{"compound": "Ac3Al4Sn2", "space_group": "C2/m", "method": "r2SCAN", "ħω_p [eV]": 3.18, "Fermi velocity vF (rms) [×10⁵ m/s]": 5.94, "ρλ [×10⁻¹⁶ Ω m²]": 29.7, "smallest intraband plasma frequency [eV]": 2.58, "highest plasma frequency ωp in any direction [eV]": 3.47, "figure of merit ρλ along the optimal transport axis [×10⁻¹⁶ Ω m²]": 25.1}
{"compound": "Cs2PtHgBr6", "space_group": "I4/mmm", "method": "r2SCAN", "remark": "doubtful", "directionally averaged hole effective mass (harmonic mean) [m0]": 0.396}
{"compound": "AuCrTe4", "space_group": "P2/m", "system": "Cr 2p core electrons, reference: chromium, in space group 229", "method": "r2SCAN", "core-level binding energy referenced to the Fermi level [eV]": 573.82, "core-level shift [eV]": -0.44, "core-level shift excluding final-state screening [eV]": -0.68, "final-state part of the XPS binding energy shift [eV]": 0.24}
{"compound": "RaCu3O4", "space_group": "Cmmm", "method": "r²SCAN+U", "Cu–O nearest-neighbor distance [angstrom]": 1.92, "Ra–O nearest-neighbor distance [angstrom]": 2.89}
{"compound": "La2Sn1.8Zr0.2O7", "space_group": "Fd-3m", "system": "random solid solution", "method": "r2SCAN", "ΔHf [eV atom⁻¹]": -2.9}
{"compound": "SeS2 (selenium disulfide)", "space_group": "C2", "method": "r²SCAN+rVV10 and r²SCAN", "Fröhlich coupling constant α for electrons": 0.172, "electron polaron binding energy [meV]": 3.8, "e⁻ polaron eff. mass [m0]": 0.95, "αh": 0.160, "binding energy E_pol of a hole polaron [meV]": 3.6, "hole effective mass including the polaron correction [m0]": 0.64}
{"compound": "B5N3As2", "space_group": "Imm2", "system": "using the B5N3P2 cell parameters", "method": "rSCAN", "computed energy gap [eV]": 0.0}
{"compound": "66.7HfO2–33.3Ta2O5 glass (mol%)", "method": "r²SCAN+rVV10", "remark": "a learned potential made the glass", "material density [g/cc]": 8.71}
{"compound": "AlV3O6", "space_group": "R3", "method": "PBEsol", "remark": "not the ground state; without LO-TO splitting", "highest optical phonon frequency at Γ [1/cm]": 645}
{"compound": "Sr3HfTi2O9(10-10) slab", "space_group": "P-3m1", "system": "terminated by a half layer of O, with SrTiO, 2 O and SrHfO beneath, from the bulk band edges", "method": "r2SCAN", "E_vac − E_CBM [eV]": 4.0}
{"compound": "BeAl6O10 (beryllium hexaaluminate)", "space_group": "P2_1/c", "method": "revTPSS", "V/N [Å³/atom]": 9}
{"compound": "Pd10AgAu", "space_group": "P4/mmm", "method": "PET-OMat-S (machine-learned potential)", "enthalpy of mixing ΔH_mix from the P4/mmm end members Pd5Au and Pd5Ag [meV atom⁻¹]": -3.860}
{"compound": "MgZnTe2", "space_group": "R3m", "method": "r²SCAN+rVV10", "V/N [Å³/atom]": 31}
{"compound": "71SiO2–14.8B2O3–14.2Al2O3 glass (mol%)", "method": "r²SCAN+rVV10", "remark": "a learned potential made the glass; the cells have voids", "average Born effective charge of Al [e]": 2.63, "average Born effective charge of B [e]": 2.21, "average Born effective charge of O [e]": -1.61, "average Born effective charge of Si [e]": 3.20}
{"compound": "Ti5Si2P2", "space_group": "Cmce", "system": "(001) surface, ending in 2 Ti over Si", "method": "r2SCAN", "directionally averaged tensile surface stress [N/m]": 0.4}
{"compound": "spinel zinc indium sulfide", "method": "r2SCAN", "distance to the convex hull [meV atom⁻¹]": 0.0, "energy of cohesion [eV atom⁻¹]": 3.41, "D_calc [g/cc]": 4.67, "experiment": "density 4.74 g/cm³ (spinel, prepared at 40 kbar and 670 K, quenched)"}